Computed values

r2SCAN meta-GGA run on Cu5Rh2 (C2/c, No. 15) finished: imaginary part of the interband dielectric function at 0.5 eV = 100, imaginary part of the interband dielectric function at 0.75 eV = 62, imaginary part of the interband dielectric function at 1 eV = 49, imaginary part of the interband dielectric function at 1.25 eV = 41, imaginary part of the interband dielectric function at 1.5 eV = 38, imaginary part of the interband dielectric function at 2 eV = 26
r2SCAN meta-GGA run on Ba2Cu4Zn5 (C2/m) finished: imaginary part of the interband dielectric function at 3 eV = 7.6, imaginary part of the interband dielectric function at 5 eV = 4.0
r2SCAN meta-GGA run on ordered Hf0.5Zr0.5Pt (Amm2, No. 38) finished: imaginary part of the interband dielectric function at 3 eV = 13, imaginary part of the interband dielectric function at 5 eV = 13
r2SCAN meta-GGA run on GeNiSr (Pnma, No. 62) finished: imaginary part of the interband dielectric function at 0.5 eV = 55, imaginary part of the interband dielectric function at 0.75 eV = 49, imaginary part of the interband dielectric function at 1 eV = 28, imaginary part of the interband dielectric function at 1.25 eV = 20, imaginary part of the interband dielectric function at 1.5 eV = 12, imaginary part of the interband dielectric function at 2 eV = 11
r2SCAN meta-GGA run on CuPdZr (I4mm, No. 107) finished: imaginary part of the interband dielectric function at 0.5 eV = 0.65, imaginary part of the interband dielectric function at 0.75 eV = 9.5, imaginary part of the interband dielectric function at 1 eV = 25, imaginary part of the interband dielectric function at 1.25 eV = 14, imaginary part of the interband dielectric function at 1.5 eV = 12, imaginary part of the interband dielectric function at 2 eV = 20
r2SCAN meta-GGA run on Sc2PTe (R-3m) finished: imaginary part of the interband dielectric function at 3 eV = 9.2, imaginary part of the interband dielectric function at 5 eV = 8.8
r2SCAN meta-GGA run on IrN2Zr4 (Cmcm, No. 63) finished: imaginary part of the interband dielectric function at 3 eV = 11, imaginary part of the interband dielectric function at 5 eV = 10
r2SCAN meta-GGA run on CuRuZr2 (P4/mmm, No. 123) finished: imaginary part of the interband dielectric function at 0.5 eV = 47, imaginary part of the interband dielectric function at 0.75 eV = 37, imaginary part of the interband dielectric function at 1 eV = 24, imaginary part of the interband dielectric function at 1.25 eV = 29, imaginary part of the interband dielectric function at 1.5 eV = 23, imaginary part of the interband dielectric function at 2 eV = 21
r2SCAN meta-GGA run on GeRh5Zn4 (P4/mmm, No. 123) finished: imaginary part of the interband dielectric function at 3 eV = 12, imaginary part of the interband dielectric function at 5 eV = 5.2
r2SCAN meta-GGA run on ordered BaSn0.5Ge1.5 (Fmmm, No. 69) finished: imaginary part of the interband dielectric function at 3 eV = 11, imaginary part of the interband dielectric function at 5 eV = 6.4
r2SCAN+rVV10 run on La4N2Sb3Sr2 (I4/mmm, No. 139) finished: imaginary part of the interband dielectric function at 3 eV = 11, imaginary part of the interband dielectric function at 5 eV = 8.3
r2SCAN+rVV10 run on ordered Y3PtTe1.5Se0.5 (C2/m, No. 12) finished: imaginary part of the interband dielectric function at 0.5 eV = 48, imaginary part of the interband dielectric function at 0.75 eV = 29, imaginary part of the interband dielectric function at 1 eV = 16, imaginary part of the interband dielectric function at 1.25 eV = 8.1, imaginary part of the interband dielectric function at 1.5 eV = 4.3, imaginary part of the interband dielectric function at 2 eV = 4.3
r2SCAN meta-GGA run on GePd2Y (Pnma, No. 62) finished: imaginary part of the interband dielectric function at 3 eV = 12, imaginary part of the interband dielectric function at 5 eV = 7.2
r2SCAN meta-GGA run on AlCa2Ni6Si (R-3, No. 148) finished: imaginary part of the interband dielectric function at 0.5 eV = 69, imaginary part of the interband dielectric function at 0.75 eV = 35, imaginary part of the interband dielectric function at 1 eV = 28, imaginary part of the interband dielectric function at 1.25 eV = 26, imaginary part of the interband dielectric function at 1.5 eV = 23, imaginary part of the interband dielectric function at 2 eV = 17
r2SCAN+rVV10 run on Bi2CY4 (I4/mmm, No. 139) finished: imaginary part of the interband dielectric function at 0.5 eV = 42, imaginary part of the interband dielectric function at 0.75 eV = 25, imaginary part of the interband dielectric function at 1 eV = 17, imaginary part of the interband dielectric function at 1.25 eV = 12, imaginary part of the interband dielectric function at 1.5 eV = 8.1, imaginary part of the interband dielectric function at 2 eV = 5.5
r2SCAN meta-GGA run on AuCSbY4 (Cmcm, No. 63) finished: imaginary part of the interband dielectric function at 3 eV = 9.6, imaginary part of the interband dielectric function at 5 eV = 7.6
r2SCAN meta-GGA run on InSnY (P3m1, No. 156) finished: imaginary part of the interband dielectric function at 3 eV = 21, imaginary part of the interband dielectric function at 5 eV = 6.4
r2SCAN meta-GGA run on Ir12Mg2P7 (P-6, No. 174) finished: imaginary part of the interband dielectric function at 0.5 eV = 56, imaginary part of the interband dielectric function at 0.75 eV = 29, imaginary part of the interband dielectric function at 1 eV = 21, imaginary part of the interband dielectric function at 1.25 eV = 24, imaginary part of the interband dielectric function at 1.5 eV = 17, imaginary part of the interband dielectric function at 2 eV = 18
r2SCAN meta-GGA run on FeNiP (P4/nmm, No. 129) finished: imaginary part of the interband dielectric function at 3 eV = 17, imaginary part of the interband dielectric function at 5 eV = 8.5
r2SCAN meta-GGA run on Pt12Si5 (I4/m, No. 87) finished: imaginary part of the interband dielectric function at 0.5 eV = 62, imaginary part of the interband dielectric function at 0.75 eV = 34, imaginary part of the interband dielectric function at 1 eV = 28, imaginary part of the interband dielectric function at 1.25 eV = 28, imaginary part of the interband dielectric function at 1.5 eV = 32, imaginary part of the interband dielectric function at 2 eV = 22
r2SCAN meta-GGA run on BiCoLa4 (C2/m, No. 12) finished: imaginary part of the interband dielectric function at 3 eV = 15, imaginary part of the interband dielectric function at 5 eV = 7.2
r2SCAN meta-GGA run on B2PdRh3 (C2/m, No. 12) finished: imaginary part of the interband dielectric function at 3 eV = 11, imaginary part of the interband dielectric function at 5 eV = 8.5
r2SCAN meta-GGA run on Au5Ca2Pd5 (Pmmm, No. 47) finished: imaginary part of the interband dielectric function at 3 eV = 9.5, imaginary part of the interband dielectric function at 5 eV = 4.5
r2SCAN+rVV10 run on BaSbBr (P21/m) finished: imaginary part of the interband dielectric function at 0.5 eV = 12, imaginary part of the interband dielectric function at 0.75 eV = 14, imaginary part of the interband dielectric function at 1 eV = 13, imaginary part of the interband dielectric function at 1.25 eV = 11, imaginary part of the interband dielectric function at 1.5 eV = 11, imaginary part of the interband dielectric function at 2 eV = 13
r2SCAN meta-GGA run on CuNiPd4 (P4/mmm, No. 123) finished: imaginary part of the interband dielectric function at 3 eV = 9.7, imaginary part of the interband dielectric function at 5 eV = 5.6
r2SCAN+rVV10 run on LaY2ScAs4 (P2/m) finished: imaginary part of the interband dielectric function at 0.5 eV = 1.2, imaginary part of the interband dielectric function at 0.75 eV = 4.4, imaginary part of the interband dielectric function at 1 eV = 9.6, imaginary part of the interband dielectric function at 1.25 eV = 12, imaginary part of the interband dielectric function at 1.5 eV = 13, imaginary part of the interband dielectric function at 2 eV = 10
r2SCAN meta-GGA run on SiTa3 (I-4, No. 82) finished: imaginary part of the interband dielectric function at 0.5 eV = 79, imaginary part of the interband dielectric function at 0.75 eV = 55, imaginary part of the interband dielectric function at 1 eV = 42, imaginary part of the interband dielectric function at 1.25 eV = 36, imaginary part of the interband dielectric function at 1.5 eV = 29, imaginary part of the interband dielectric function at 2 eV = 24
r2SCAN meta-GGA run on ordered Ta0.5Nb2.5W (I4/mmm, No. 139) finished: imaginary part of the interband dielectric function at 0.5 eV = 35, imaginary part of the interband dielectric function at 0.75 eV = 29, imaginary part of the interband dielectric function at 1 eV = 15, imaginary part of the interband dielectric function at 1.25 eV = 14, imaginary part of the interband dielectric function at 1.5 eV = 17, imaginary part of the interband dielectric function at 2 eV = 21
r2SCAN meta-GGA run on AgLa4Zn (P4/mmm, No. 123) finished: imaginary part of the interband dielectric function at 3 eV = 8.7, imaginary part of the interband dielectric function at 5 eV = 4.2
r2SCAN meta-GGA run on Nb4Ta5W (P4/mmm, No. 123) finished: imaginary part of the interband dielectric function at 0.5 eV = 38, imaginary part of the interband dielectric function at 0.75 eV = 14, imaginary part of the interband dielectric function at 1 eV = 9.2, imaginary part of the interband dielectric function at 1.25 eV = 9.0, imaginary part of the interband dielectric function at 1.5 eV = 10, imaginary part of the interband dielectric function at 2 eV = 12
r2SCAN+rVV10 run on IrPtTe6 (R-3, No. 148) finished: imaginary part of the interband dielectric function at 3 eV = 19, imaginary part of the interband dielectric function at 5 eV = 6.6
r2SCAN meta-GGA run on YZr2Sn (Cmcm) finished: imaginary part of the interband dielectric function at 3 eV = 14, imaginary part of the interband dielectric function at 5 eV = 8.5